Ba1 La2 O5 Sc1 (No. 71) by r2SCAN meta-GGA => C44 47.1 GPa, C55 70.6 GPa, C66 48.9 GPa
Ca2CrVO7 (Cm) by r2SCAN+U => C44 39.3 GPa, C55 45.0 GPa, C66 30.1 GPa, C15 -7.6 GPa, C25 21.8 GPa, C35 5.2 GPa
Co2 Ga3 La3 (No. 12) by r2SCAN meta-GGA => C44 40.6 GPa, C55 11.0 GPa, C66 53.6 GPa, C15 9.0 GPa, C25 -6.1 GPa, C35 -5.6 GPa
Bi2 F1 In1 O4 (No. 12) by r2SCAN meta-GGA (remark: elastically unstable) => C44 42.7 GPa, C55 69.2 GPa, C66 17.0 GPa, C15 23.7 GPa, C25 28.9 GPa, C35 26.7 GPa